Computed values

| Formula | Symmetry | Case | Method | Remark | Result |
|---|---|---|---|---|---|
| ZnO | P63mc | interstitial Zn, in the growth that favours it most | r²SCAN with HSE06 band edges | further charges may be stable | defect formation energy at the valence band maximum (q = 0) 3.09 eV |
| CdIn4P4Se | R3m | selenium-on-phosphorus antisite, 3a site (0, 0, 0.05), most favorable growth conditions for the defect | r²SCAN+rVV10 with HSE06 band edges | further charges may be stable | defect formation energy at the valence band maximum (q = +1) -1.03 eV; defect formation energy at the valence band maximum (q = 0) 0.21 eV |
| PtRuSn2Ta2 | I-42d | vacant tantalum site, in the growth environment that most promotes this defect | r²SCAN with HSE06 band edges | - | defect formation energy at the valence band maximum (q = +1) 3.04 eV; defect formation energy at the valence band maximum (q = 0) 3.26 eV; defect formation energy at the valence band maximum (q = -1) 3.58 eV; defect formation energy at the valence band maximum (q = -2) 4.33 eV; defect formation energy at the valence band maximum (q = -3) 5.18 eV |
| Ge2In6O9Pt | Fm-3m | tin substitutional on indium, in the growth environment that most promotes this defect | r²SCAN with HSE06 band edges | further charges may be stable | defect formation energy at the valence band maximum (q = +1) -1.38 eV |
| Na2HfSi2O7 | P-1 | interstitial H, in the growth that favours it most | r²SCAN with HSE06 band edges | - | defect formation energy at the valence band maximum (q = +1) -2.27 eV; defect formation energy at the valence band maximum (q = 0) 3.03 eV; defect formation energy at the valence band maximum (q = -1) 6.40 eV |
| Ge3O4 | P4_2/mbc | chlorine substitutional on oxygen, 8g site at (0.33, 0.83, 0.25), under growth conditions most favorable to the defect | r²SCAN with HSE06 band edges | - | defect formation energy at the valence band maximum (q = 0) 2.83 eV; defect formation energy at the valence band maximum (q = -1) 5.32 eV |
| In2MoO6 | P4_2/mnm | vanadium substitutional on indium, in the growth environment that most promotes this defect | r²SCAN with HSE06 band edges | further charges may be stable; Its formation energy is below zero at every Fermi level, so either the crystal takes up this defect in bulk, or a competing phase that would limit it isn't listed | defect formation energy at the valence band maximum (q = +2) -4.73 eV; defect formation energy at the valence band maximum (q = +1) -2.62 eV |
| cubic spinel In2O4Zn | - | terbium substitutional on indium, in the growth environment that most promotes this defect | r²SCAN with HSE06 band edges | - | defect formation energy at the valence band maximum (q = 0) 0.76 eV |
| O9Te4 | R-3 | hydrogen interstitial defect, host decomposition products as atomic reservoirs | r²SCAN+rVV10 with HSE06 band edges | further charges may be stable | defect formation energy at the valence band maximum (q = +1) -1.41 eV; defect formation energy at the valence band maximum (q = -1) 3.72 eV |
| Ag2BeSiSe4 | I-4 | Be on Si's site, in the growth that favours it most | r²SCAN with HSE06 band edges | further charges may be stable | defect formation energy at the valence band maximum (q = +1) 1.76 eV; defect formation energy at the valence band maximum (q = 0) 1.68 eV; defect formation energy at the valence band maximum (q = -2) 2.96 eV |
| AlAsSZn | R3m | oxygen substitutional on arsenic, in the growth environment that most promotes this defect | r²SCAN with HSE06 band edges | further charges may be stable | defect formation energy at the valence band maximum (q = +1) 0.91 eV; defect formation energy at the valence band maximum (q = -1) 4.16 eV |
| Ca6Sb2AsP | P21/c | Sb on P's site, in the growth that favours it most | r²SCAN+rVV10 with HSE06 band edges | - | defect formation energy at the valence band maximum (q = +2) 0.71 eV; defect formation energy at the valence band maximum (q = +1) 0.62 eV; defect formation energy at the valence band maximum (q = 0) 0.82 eV |